DFT results

monoclinic Ba-Ni-Al compound BaNi2Al2 (#12) by optB86b-vdW -> cell volume 202.2 Å³, number of formula units Z 2
tetragonal silver uranium oxide Ag2UO4 (#139) by r2SCAN -> cell volume (Z = 2) 215.3 Å³, volume per atom 15.38 Å³
tetragonal U-W compound U2W (#139) by PBEsol -> cell volume (6 atoms) 110.7 Å³, volume per atom 18.45 Å³
Ta2PtSe6 (Cc) by r2SCAN+rVV10 -> cell volume (Z = 8) 1662 Å³
monoclinic zirconium titanium telluride ZrTiTe4 (#10) by r2SCAN+D4 -> cell volume 177.5 Å³, number of formula units Z 1
Ti6CdSn (Pmm2) by r2SCAN -> cell volume (8 atoms) 142.9 Å³
Ba2MgAu (P4/mmm) by r2SCAN -> cell volume (Z = 1) 145.8 Å³, volume per atom 36.44 Å³
NbCo6Mo (P4/mmm) by PBEsol -> cell volume (Z = 1) 92.14 Å³, volume per atom 11.52 Å³
monoclinic Mg2CdZnTeSO2 (#6) by SevenNet-0 (machine-learned potential) -> cell volume 159.3 Å³, number of formula units Z 1
tetragonal Ca-Ti-Ga compound CaTi2Ga4 (#139) by HSE06 -> cell volume 250.8 Å³, number of atoms in the cell 14, volume per atom 17.91 Å³
hexagonal dinickel phosphide by MACE-MPA-0 (machine-learned potential) -> cell volume (Z = 3) 99.88 Å³
hexagonal ordered Ta0.4Nb0.6C (#187) by PBEsol -> cell volume (10 atoms) 113.2 Å³, volume per atom 11.32 Å³